{"compound": "NiEu2BaO5", "space_group": "No. 71", "method": "r2SCAN+U", "energy above the convex hull [meV per atom]": 0.0, "electronic DOS g(EF) [per eV per atom]": 0.31, "bare Sommerfeld coefficient [mJ/(mol K²)]": 6.57, "mass density [g cm⁻³]": 7.53}
{"compound": "Zn4AgPd3", "space_group": "No. 47", "method": "r2SCAN", "energy above the convex hull [meV per atom]": 27, "energy of cohesion [eV atom⁻¹]": 3.07, "electronic DOS g(EF) [per eV per atom]": 0.29, "bare Sommerfeld coefficient [mJ/(mol K²)]": 5.44, "mass density [g cm⁻³]": 10}
{"compound": "MgTi2Mo", "space_group": "P4/mmm", "method": "r2SCAN", "energy above the convex hull [meV per atom]": 49, "energy of cohesion [eV atom⁻¹]": 4.19, "electronic DOS g(EF) [per eV per atom]": 0.88, "bare Sommerfeld coefficient [mJ/(mol K²)]": 8.28, "mass density [g cm⁻³]": 5.06}
{"compound": "TiAg3Zn12", "space_group": "P4/mmm", "method": "r2SCAN", "energy above the convex hull [meV per atom]": 32, "energy of cohesion [eV atom⁻¹]": 1.99, "electronic DOS g(EF) [per eV per atom]": 0.28, "bare Sommerfeld coefficient [mJ/(mol K²)]": 10.6, "mass density [g cm⁻³]": 8.11}
{"compound": "Sc4RhZn2In", "space_group": "R-3m", "method": "r2SCAN", "energy above the convex hull [meV per atom]": 19, "energy of cohesion [eV atom⁻¹]": 3.96, "electronic DOS g(EF) [per eV per atom]": 0.56, "bare Sommerfeld coefficient [mJ/(mol K²)]": 10.64, "mass density [g cm⁻³]": 5.79}
{"compound": "FrCs8", "space_group": "I4/mmm", "method": "r2SCAN", "energy above the convex hull [meV per atom]": 0.0, "electronic DOS g(EF) [per eV per atom]": 1.29, "bare Sommerfeld coefficient [mJ/(mol K²)]": 27.27, "mass density [g cm⁻³]": 1.93, "SOC-corrected formation energy [eV atom⁻¹]": -0.003}
{"compound": "Al3Ni2Sr", "space_group": "No. 63", "method": "r2SCAN", "energy above the convex hull [meV per atom]": 15, "energy of cohesion [eV atom⁻¹]": 4.17, "electronic DOS g(EF) [per eV per atom]": 0.44, "bare Sommerfeld coefficient [mJ/(mol K²)]": 6.18, "mass density [g cm⁻³]": 4.58}
{"compound": "Ru2MnNb", "space_group": "No. 123", "method": "r2SCAN", "energy above the convex hull [meV per atom]": 20, "energy of cohesion [eV atom⁻¹]": 5.86, "electronic DOS g(EF) [per eV per atom]": 0.36, "bare Sommerfeld coefficient [mJ/(mol K²)]": 3.40, "mass density [g cm⁻³]": 9.77}